Calculated properties

| compound | symmetry | functional | result |
|---|---|---|---|
| Cs2P2S6 | Immm | r²SCAN+rVV10 | phonon free energy Fph(50 K) 42 meV per atom; phonon free energy Fph(100 K) 36 meV per atom; phonon free energy Fph(200 K) 15 meV per atom; phonon free energy Fph(298 K) -15 meV per atom; phonon free energy Fph(600 K) -149 meV per atom; phonon free energy Fph(1000 K) -383 meV per atom |
| Na2Mg2RuH8 | Pbam | r2SCAN | phonon free energy Fph(50 K) 131 meV per atom; phonon free energy Fph(100 K) 129 meV per atom; phonon free energy Fph(200 K) 123 meV per atom; phonon free energy Fph(298 K) 111 meV per atom; phonon free energy Fph(600 K) 48 meV per atom; phonon free energy Fph(1000 K) -81 meV per atom |
| BaLa2IrO6(O2) | P2/m | r2SCAN | phonon free energy Fph(50 K) 57 meV per atom; phonon free energy Fph(100 K) 55 meV per atom; phonon free energy Fph(200 K) 43 meV per atom; phonon free energy Fph(298 K) 23 meV per atom; phonon free energy Fph(600 K) -78 meV per atom; phonon free energy Fph(1000 K) -267 meV per atom |
| HfGeS | P4/nmm | r2SCAN | phonon free energy Fph(50 K) 36 meV per atom; phonon free energy Fph(100 K) 33 meV per atom; phonon free energy Fph(200 K) 18 meV per atom; phonon free energy Fph(298 K) -8 meV per atom; phonon free energy Fph(600 K) -129 meV per atom; phonon free energy Fph(1000 K) -349 meV per atom |
| fluoborite (Mg3(BO3)F3) | - | r2SCAN | phonon free energy Fph(50 K) 83 meV per atom; phonon free energy Fph(100 K) 83 meV per atom; phonon free energy Fph(200 K) 77 meV per atom; phonon free energy Fph(298 K) 65 meV per atom; phonon free energy Fph(600 K) -4 meV per atom; phonon free energy Fph(1000 K) -150 meV per atom |
| CdInAsS | R3m | r²SCAN+rVV10 | phonon free energy Fph(50 K) 28 meV per atom; phonon free energy Fph(100 K) 22 meV per atom; phonon free energy Fph(298 K) -35 meV per atom; phonon free energy Fph(600 K) -183 meV per atom; phonon free energy Fph(1000 K) -438 meV per atom |
| BaAg2TiO4 | I222 | r2SCAN | phonon free energy Fph(50 K) 47 meV per atom; phonon free energy Fph(100 K) 43 meV per atom; phonon free energy Fph(200 K) 25 meV per atom; phonon free energy Fph(600 K) -126 meV per atom; phonon free energy Fph(1000 K) -346 meV per atom |
| Sr6YSc(BO3)6 | R-3 | r2SCAN | phonon free energy Fph(50 K) 87 meV per atom; phonon free energy Fph(100 K) 86 meV per atom; phonon free energy Fph(200 K) 76 meV per atom; phonon free energy Fph(298 K) 60 meV per atom; phonon free energy Fph(600 K) -23 meV per atom; phonon free energy Fph(1000 K) -183 meV per atom |
| half-Heusler HfCoBi | - | r2SCAN | phonon free energy Fph(50 K) 28 meV per atom; phonon free energy Fph(100 K) 23 meV per atom; phonon free energy Fph(200 K) 3 meV per atom; phonon free energy Fph(298 K) -29 meV per atom; phonon free energy Fph(600 K) -170 meV per atom; phonon free energy Fph(1000 K) -416 meV per atom |
| orthorhombic digallium triselenide | Imm2 | r²SCAN+rVV10 | phonon free energy Fph(50 K) 29 meV per atom; phonon free energy Fph(100 K) 24 meV per atom; phonon free energy Fph(200 K) 3 meV per atom; phonon free energy Fph(298 K) -29 meV per atom; phonon free energy Fph(600 K) -171 meV per atom; phonon free energy Fph(1000 K) -418 meV per atom |
| LaInS3 | Pnma | r2SCAN | phonon free energy Fph(50 K) 32 meV per atom; phonon free energy Fph(100 K) 29 meV per atom; phonon free energy Fph(200 K) 10 meV per atom; phonon free energy Fph(298 K) -19 meV per atom; phonon free energy Fph(600 K) -151 meV per atom; phonon free energy Fph(1000 K) -386 meV per atom |
| layered LiRhO2 | R-3m | r2SCAN | phonon free energy Fph(50 K) 67 meV per atom; phonon free energy Fph(100 K) 66 meV per atom; phonon free energy Fph(200 K) 59 meV per atom; phonon free energy Fph(298 K) 45 meV per atom; phonon free energy Fph(600 K) -34 meV per atom; phonon free energy Fph(1000 K) -195 meV per atom |
| SrSiO3 (strontium metasilicate) | Pna21 | r2SCAN | phonon free energy Fph(50 K) 80 meV per atom; phonon free energy Fph(100 K) 79 meV per atom; phonon free energy Fph(200 K) 69 meV per atom; phonon free energy Fph(298 K) 52 meV per atom; phonon free energy Fph(600 K) -32 meV per atom; phonon free energy Fph(1000 K) -197 meV per atom |
| Sr5Mn3O12F | P63/m | r²SCAN+U | phonon free energy Fph(50 K) 61 meV per atom; phonon free energy Fph(100 K) 58 meV per atom; phonon free energy Fph(200 K) 45 meV per atom; phonon free energy Fph(298 K) 24 meV per atom; phonon free energy Fph(600 K) -77 meV per atom; phonon free energy Fph(1000 K) -268 meV per atom |
| ZrS2 (zirconium(IV) sulfide) | Fd-3m | r2SCAN | phonon free energy Fph(50 K) 39 meV per atom; phonon free energy Fph(100 K) 36 meV per atom; phonon free energy Fph(200 K) 21 meV per atom; phonon free energy Fph(298 K) -3 meV per atom; phonon free energy Fph(600 K) -121 meV per atom; phonon free energy Fph(1000 K) -337 meV per atom |
| Rb2K2HgSb2 | R-3m | r²SCAN+rVV10 | phonon free energy Fph(50 K) 12 meV per atom; phonon free energy Fph(100 K) 1 meV per atom; phonon free energy Fph(200 K) -37 meV per atom; phonon free energy Fph(298 K) -86 meV per atom; phonon free energy Fph(600 K) -283 meV per atom; phonon free energy Fph(1000 K) -603 meV per atom |
| MnAlCr2Se6 | R3 | r2SCAN | phonon free energy Fph(50 K) 31 meV per atom; phonon free energy Fph(100 K) 28 meV per atom; phonon free energy Fph(200 K) 9 meV per atom; phonon free energy Fph(298 K) -20 meV per atom; phonon free energy Fph(600 K) -152 meV per atom; phonon free energy Fph(1000 K) -386 meV per atom |